Computed values

compound  symmetry  method  result
BaZn₄Ga₂  Cmmm  r2SCAN  interband ε2 (3 eV) 13; interband ε2 (5 eV) 4.1
ordered SrIn₀.₅Ga₁.₅Al₂  P4̄m2  r2SCAN  interband ε2 (0.5 eV) 38; interband ε2 (0.75 eV) 23; interband ε2 (1 eV) 20; interband ε2 (1.25 eV) 20; interband ε2 (1.5 eV) 22; interband ε2 (2 eV) 30
Ba₂Pt₄ZnAs₃  P4̄m2  r2SCAN  interband ε2 (0.5 eV) 43; interband ε2 (0.75 eV) 20; interband ε2 (1 eV) 17; interband ε2 (1.25 eV) 15; interband ε2 (1.5 eV) 16; interband ε2 (2 eV) 14
UPb  I4₁/amd  r2SCAN  interband ε2 (0.5 eV) 46; interband ε2 (0.75 eV) 35; interband ε2 (1 eV) 31; interband ε2 (1.25 eV) 26; interband ε2 (1.5 eV) 25; interband ε2 (2 eV) 26
MgNi₂RhC  P4/mmm  r2SCAN  interband ε2 (0.5 eV) 27; interband ε2 (0.75 eV) 28; interband ε2 (1 eV) 40; interband ε2 (1.25 eV) 32; interband ε2 (1.5 eV) 23; interband ε2 (2 eV) 17
Nb₆PtCu  Pm3̄  r2SCAN  interband ε2 (0.5 eV) 119; interband ε2 (0.75 eV) 95; interband ε2 (1 eV) 63; interband ε2 (1.25 eV) 58; interband ε2 (1.5 eV) 48; interband ε2 (2 eV) 30
La₆Bi₂ON  Fm3̄m  r2SCAN+rVV10  interband ε2 (3 eV) 11; interband ε2 (5 eV) 8.3
Hf4ZnGeC2  P-6m2  r2SCAN  interband ε2 (3 eV) 11; interband ε2 (5 eV) 7.3
Ta₄SnC₂As  P6̄m2  r2SCAN  interband ε2 (0.5 eV) 54; interband ε2 (0.75 eV) 50; interband ε2 (1 eV) 37; interband ε2 (1.25 eV) 25; interband ε2 (1.5 eV) 29; interband ε2 (2 eV) 19
CrFe2Pt  P4/mmm  r2SCAN  interband ε2 (0.5 eV) 7.1; interband ε2 (0.75 eV) 9.8; interband ε2 (1 eV) 21; interband ε2 (1.25 eV) 32; interband ε2 (1.5 eV) 41; interband ε2 (2 eV) 48
TiTaCAs  P-3m1  r2SCAN  interband ε2 (3 eV) 15; interband ε2 (5 eV) 11
FrAmS₂  R3̄m  r2SCAN+rVV10  interband ε2 (3 eV) 1.9; interband ε2 (5 eV) 4.4